{"formula": "WPt2Cu", "sg": "P4/mmm", "xc": "EAM (force field)", "volume of the conventional unit cell (4 atoms) [Å³]": 58.91}
{"formula": "Mg6SiO8", "sg": "P6_3mc", "xc": "DFT (PBEsol)", "volume of the unit cell (Z = 2) [Å³]": 415.9, "volume per atom [Å³]": 13.86}
{"formula": "NaLaHf2O6", "sg": "I-42m", "xc": "r2SCAN meta-GGA", "cell volume V (20 atoms) [Å³]": 263.4}
{"formula": "GaAl5As6", "sg": "C2/m", "xc": "GFN1-xTB (tight binding)", "remark": "doubtful: it relaxed to a cell whose proportions differ from the given one's by over 8%", "unit cell volume [Å³]": 413.1, "number of atoms in the cell": 24, "volume per atom [Å³]": 17.21}
{"formula": "LiTl2ZnScTe4", "sg": "R3m", "xc": "r2SCAN meta-GGA", "unit cell volume (hexagonal axes) [Å³]": 818.6, "number of formula units Z": 3, "volume per atom [Å³]": 30.32}
{"formula": "InAlN2", "sg": "R-3m", "xc": "PET-OMAD-S (machine-learned potential)", "volume of the conventional unit cell (hexagonal axes) [Å³]": 124.5, "number of formula units Z": 3}
{"formula": "LiLu2O3H", "sg": "Immm", "xc": "DFT (PBEsol)", "volume of the unit cell [Å³]": 134.4, "number of formula units Z": 2}
{"formula": "In4GaP3As2", "sg": "Imm2", "xc": "r2SCAN meta-GGA", "volume of the conventional unit cell [Å³]": 511.3, "number of atoms in the cell": 20}
{"formula": "Hf2SnO6", "sg": "P21/c", "xc": "r2SCAN meta-GGA", "unit cell volume (18 atoms) [Å³]": 219.4}
{"formula": "Rb4Ce3S8", "sg": "R-3m", "xc": "r2SCAN+rVV10", "cell volume V (hexagonal axes) [Å³]": 1476, "number of atoms in the cell": 45, "volume per atom [Å³]": 32.80}
{"formula": "C13H10BF2N3", "sg": "Cc", "xc": "r2SCAN+rVV10", "unit-cell volume (Z = 4) [Å³]": 1099}
{"formula": "La2CI2", "sg": "P-3m1", "xc": "rev-vdW-DF2", "volume of the unit cell [Å³]": 156.5, "number of atoms in the cell": 5, "volume per atom [Å³]": 31.31}
{"formula": "AgF", "sg": "I4/mmm", "xc": "rVV10", "unit cell volume [Å³]": 127.4, "number of formula units Z": 4, "volume per atom [Å³]": 15.92}
{"formula": "B4P2BiSb", "sg": "P-4m2", "xc": "HISS", "unit cell volume (8 atoms) [Å³]": 118.0, "volume per atom [Å³]": 14.75}
{"formula": "TiWCo9Cu", "sg": "R3m", "xc": "r2SCAN meta-GGA", "remark": "doubtful", "unit cell volume (hexagonal axes, Z = 3) [Å³]": 408.4}
{"formula": "Bi2MnPd3O8", "sg": "P-1", "xc": "r2SCAN+U", "cell volume V (14 atoms) [Å³]": 176.5}
{"formula": "CSi5", "sg": "P3m1", "xc": "GFN1-xTB (tight binding)", "unit-cell volume [Å³]": 109.8, "number of formula units Z": 1, "volume per atom [Å³]": 18.31}
{"formula": "AgBrCl8", "sg": "Pccm", "xc": "DFT (PBE)", "conventional cell volume (Z = 2) [Å³]": 857.0, "volume per atom [Å³]": 42.85}
{"formula": "Sc3VO4Br4", "sg": "Fmm2", "xc": "r2SCAN+D3(BJ)-ATM", "unit cell volume [Å³]": 948.9, "number of formula units Z": 4, "volume per atom [Å³]": 19.77}
{"formula": "TlGeTaO5", "sg": "C2/c", "xc": "r2SCAN meta-GGA", "unit-cell volume (Z = 4) [Å³]": 456.3}
{"formula": "La2Pt", "sg": "I4/mcm", "xc": "vdW-DF-cx", "unit cell volume [Å³]": 336.1, "number of atoms in the cell": 12}
{"formula": "lithium tetrahydridoborate (LiBH4)", "sg": "F-43m", "xc": "r2SCAN meta-GGA", "cell volume (Z = 4) [Å³]": 187.2}
{"formula": "SrCaPt2SiGe5", "sg": "Amm2", "xc": "r2SCAN meta-GGA", "conventional cell volume [Å³]": 396.4, "number of formula units Z": 2}
{"formula": "CsLi2CuS2", "sg": "I4/mmm", "xc": "r2SCAN+rVV10", "unit-cell volume (12 atoms) [Å³]": 266.8}
{"formula": "trinickel boride (Ni3B)", "sg": "I-4", "xc": "r2SCAN meta-GGA", "unit-cell volume (32 atoms) [Å³]": 289.5}
{"formula": "caustic soda (NaOH)", "sg": "Pbcm", "xc": "r2SCAN meta-GGA", "cell volume V (Z = 4) [Å³]": 113.6, "volume per atom [Å³]": 9.470}
{"formula": "Sc3IrZn2", "sg": "P4/mmm", "xc": "vdW-DF-cx", "volume of the conventional unit cell (6 atoms) [Å³]": 104.9}
{"formula": "VFe2Ni", "sg": "R-3m", "xc": "DFT (PBEsol)", "volume of the conventional unit cell (hexagonal axes) [Å³]": 132.8, "number of atoms in the cell": 12, "volume per atom [Å³]": 11.07}
{"formula": "Zr4Fe4Si7", "sg": "I4/mmm", "xc": "r2SCAN meta-GGA", "unit-cell volume (60 atoms) [Å³]": 860.4}
{"formula": "Ru5ZnGe4", "sg": "P4/mmm", "xc": "r2SCAN meta-GGA", "volume of the unit cell (Z = 1) [Å³]": 135.6}
{"formula": "NaScIn2Cl6", "sg": "R3", "xc": "r2SCAN+SOC", "volume of the conventional unit cell (hexagonal axes, Z = 3) [Å³]": 821.9, "volume per atom [Å³]": 27.40}
{"formula": "ZrWTi2C4", "sg": "I-4m2", "xc": "PET-MAD-S 1.6 (machine-learned potential)", "unit-cell volume [Å³]": 174.0, "number of atoms in the cell": 16}